First-principles data

r²SCAN gives Ir2NbSb2Y (space group Pmn21) a unit cell volume of 258.1 Å³ and a number of atoms in the cell of 12.
r²SCAN gives Tl4Al3Ge3O12Cl (space group P3) a unit cell volume (Z = 2) of 823.9 Å³ and a volume per atom of 17.91 Å³.
r2SCAN+rVV10 gives Br6Li2Mn (space group R-3) a unit cell volume (hexagonal axes, 27 atoms) of 658.3 Å³.
GGA-PBEsol gives Zr4CuP (space group P4/mcc) a unit cell volume (Z = 2) of 218.5 Å³.